| Formula | Symmetry | Theory | ΔE<sub>f</sub> [eV per atom] | experiment |
|---|---|---|---|---|
| cubic MgTlAs | F-43m, no. 216 | r2SCAN+rVV10 | -0.15 | - |
| HgF2 | P-6m2 | r2SCAN | -1.47 | HgF2 (Fm-3m): formation enthalpy -405 kJ/mol (298 K) |